DFT results

compound & space group & case & method & remark & result \\
\hline
FeSi-type PdAl & - & under biaxial strain of +2% in the (001) plane & PBEsol & without LO-TO splitting & maximum zone-center phonon frequency (no LO-TO splitting) 338 cm-1 \\
Rh2NiSn & Fm-3m & u: 5.0, double counting: fixed, bands: pbesol, kelvin: 600 & PBEsol+DMFT at 600 K with U = 5 eV and a fixed double counting & - & magnetic-ion share of the DMFT DOS at the gap edge where that share is smaller (0 if gapless or if a wide band sets the gap) 0.00 % \\